Computed values

Br4 Cs2 I2 Nb1 (I4/mmm) by r²SCAN+rVV10 -> E_hull 4 meV atom⁻¹, crystal binding energy relative to isolated atoms 3.35 eV/atom, crystal density 4.64 g/cm3, ΔEf with SOC -1.441 eV/atom
Cl1 Cs6 F2 H3 (C2/m) by r²SCAN+rVV10 -> formation enthalpy -1.48 eV/atom
Co1 Mo6 (I4/mmm) by EAM (force field) -> volume per atom 15.2 Å^3/atom
Ge1 Li4 O6 Rh1 (C2) by r²SCAN shifted to the HSE06 gap -> b-axis refractive index at 589 nm 2.58, refractive index at 589 nm for light polarized at 9° to a 1.69, refractive index at 589 nm nearly normal to the ab plane 2.28
Bi1 Se6 Sm2 Tl3 (C2/m) by r²SCAN+rVV10 shifted to the HSE06 gap -> long-wavelength refractive index 3.06, ε∞ 9.36, n(589 nm) 3.63, static electronic birefringence 0.059, optical birefringence at 589 nm 0.148, photon energy at which the direct absorption coefficient reaches 1 μm⁻¹ 2.21 eV
Ca1 Cd1 K2 Sb2 (P-4m2) by r²SCAN+rVV10 -> formation enthalpy -0.78 eV/atom
B2 LuZn (Pm-3m) by DFT (PBEsol) (remark: without LO-TO splitting) -> top zone-centre optical mode 143 1/cm
Pd3 Zn2 Zr1 (P4/mmm) by r2SCAN meta-GGA -> total magnetic moment per atom 0.00 μB/atom
LaAlO3 glass, C incorporated on the O site, site average by HSE06 hybrid DFT (remark: this method failed its lab check; a learned potential made the glass) -> ε(+2/+1) − Ev 2.85 eV, Ec − ε(+2/+1) 2.41 eV, ε(+1/0) − Ev 3.65 eV, Ec − ε(+1/0) 1.61 eV, ε(0/-1) − Ev 3.48 eV, Ec − ε(0/-1) 1.79 eV
Ru4Ta3O14 (P42/mnm) by r2SCAN meta-GGA -> formation enthalpy -2.06 eV/atom
C5 Mo2 Si2 Ti1 (P3m1) by r²SCAN+SOC -> volume per atom 11.8 Å^3/atom
As2 Ge1 K2 (Ibam), Pm incorporated on the K sublattice, Δμ at the growth limit of lowest defect ΔHf by r²SCAN+rVV10 with HSE06 band edges -> formation energy at the VBM for charge state +2 1.17 eV
Cl1 Cs2 F3 Pd1 (Amm2) by r2SCAN meta-GGA -> valence-band separation Ev1 − Ev2 0.12 eV
Fe1 Mn1 Sn1 Ta1 (F-43m) by r2SCAN meta-GGA -> G-modulus 81.4 GPa, Young's modulus E 206 GPa, negative ratio of transverse to axial strain 0.26, crystal density 11.2 g/cm3, hydrostatic bulk modulus 145 GPa, universal elastic anisotropy (AU) 0.52
Cu7 F12 Sr1 (Im-3) by HSE06 hybrid DFT -> maximum magnitude of the atomic-sphere moment μ(Cu) 0.60 μ_B
Aurivillius-phase SrBi2Ta2O9 (Cmc21), small electron polaron by r2SCAN meta-GGA (remark: no self-trapped carrier was found) -> self-trapping energy 0.00 eV
Au1 Ni2 Pt3 (P4/mmm), at 7.5 gigapascals by DFT (PBEsol) -> min. optical phonon freq. at Γ (imag. as negative) 65.25 1/cm
Zn2SiO4-III, interstitial O, Δμ at the growth limit of lowest defect ΔHf by r²SCAN with HSE06 band edges -> formation energy at the VBM for charge state +2 2.18 eV, formation energy at the VBM for charge state +1 1.98 eV, formation energy at the VBM for charge state 0 3.33 eV, formation energy at the VBM for charge state -1 6.00 eV, formation energy at the VBM for charge state -2 9.91 eV
Y2AsTe (R-3m) by OFR2 -> electronic DOS in a window of about ±0.2 eV centered on the Fermi energy 0.375 states/eV per atom, mean Fermi velocity ⟨vF⟩ 6.123 10⁵ m/s
CoGaV3Se8 (R3m) by r2SCAN meta-GGA -> density of states effective mass for electrons 18 m0, conduction-band effective DOS at room temperature 1.9e+21 cm⁻³, separation between the lowest conduction band and the next one of the same spin 0.06 eV, hole effective mass mh* 2.1 m0, DOS effective mass m*_DOS (holes) 6.6 m0, effective density of states in the valence band at room temperature 4.2e+20 cm⁻³
Pt3 Se4 (I41/amd), Ni incorporated on the Pt sublattice (6-fold site), sublattice concentration 1/12 by DFT-LDA (remark: doubtful: it includes the strain energy of another functional's geometry) -> substitutional energy 0.00 eV
Eu1 La1 Te4 (P4mm) by r²SCAN+rVV10 -> La 5d projected DOS at the Fermi level (states/eV per La atom) 0.070, La 4f projected DOS at the Fermi level (states/eV per La atom) 0.048, Eu 5d projected DOS at the Fermi level (states/eV per Eu atom) 0.10, Eu 4f projected DOS at the Fermi level (states/eV per Eu atom) 2.70, Te 5s projected DOS at the Fermi level (states/eV per Te atom) 0.013, Te 5p projected DOS at the Fermi level (states/eV per Te atom) 0.33
monoclinic ZrO2 (P21/c), C on O's site next to Y on Zr's site by r2SCAN meta-GGA (remark: the host may rearrange around C_O(+4)) -> binding energy ((C_{O}–Y_{Zr})^{+3} formed from C_{O}^{+4} + Y_{Zr}^{-1}, isolated defects minus complex) 1.16 eV
Ag1 Al1 Sc1 Zn1 (F-43m), (001) in-plane biaxial strain of +3%, no out-of-plane cell relaxation by r²SCAN+rVV10 (remark: doubtful: the average over energy may be far from the value at the Fermi level itself, and can even change the other way) -> electronic DOS in a window of about ±0.2 eV centered on the Fermi energy 0.301 states/eV per atom
As3 Ge2 P1 Zn2 (C2), Sb incorporated on the Ge sublattice by r²SCAN with HSE06 band edges -> ZPL energy for hole capture by the 0 charge state 1.13 eV, E_rel (h⁺ capture at q = 0) 0.19 eV, average phonon energy for hole capture in charge state 0 26 meV, lower limit of the Huang-Rhys parameter for hole capture at q = 0 7.4, classical hole capture barrier (q = 0) 1.16 eV, free-to-bound emission peak (radiative hole capture, initial q = 0) 0.94 eV
A15 Mo3Sn (Pm-3n), biaxial ε∥ = -1.6%, (110) plane by DFT (PBEsol) -> calculated energy gap 0.00 eV
spinel Sn3N4 by r²SCAN+rVV10, without spin-orbit coupling, over all directions -> CBM effective mass 0.13 m0
Mg1 Zn2 Zr1 (Fm-3m) by HSEsol -> electronic DOS in a window of about ±0.2 eV centered on the Fermi energy 0.281 states/eV per atom, mean Fermi velocity ⟨vF⟩ 6.274 10⁵ m/s
Ga1 Mg1 O4 Sc1 (Imma), Pr incorporated on the Sc sublattice by r²SCAN with HSE06 band edges -> ZPL position for electron capture by a center of charge +1 4.02 eV, lattice relaxation energy for electron capture by the +1 charge state 0.83 eV, average phonon energy for electron capture in charge state +1 61 meV, lower bound to the Huang-Rhys S factor for electron capture at a centre in charge state +1 13.6, classical nonradiative multiphonon (NMP) barrier for electron capture in charge state +1 3.04 eV, photoluminescence peak energy for radiative recombination of a conduction-band electron with the defect in charge state +1 3.18 eV
Au1 N2 Sb1 Ti4 (P-6m2) by r2SCAN meta-GGA -> electronic DOS in a window of about ±0.4 eV centered on the Fermi energy 0.677 states/eV per atom
Ag3 Ga1 Sn4 Sr2 (P-4m2) by r2SCAN meta-GGA -> n(Ag 4d) per atom summed over filled states 9.8, Ag 4d-band center vs. EF (occupied states) -5.23 eV, n(Ga 4s) per atom summed over filled states 1.2, Ga 4s-band center vs. EF (occupied states) -6.55 eV, n(Ga 4p) per atom summed over filled states 2.3, Ga 4p-band center vs. EF (occupied states) -3.64 eV
Cu2ZnGeTe4(100)/BiCuS2(001) stack by r²SCAN+rVV10 -> ideal work of separation 0.32 J/m2, shortest distance across the interface 2.26 angstrom, interfacial dipole energy -0.26 eV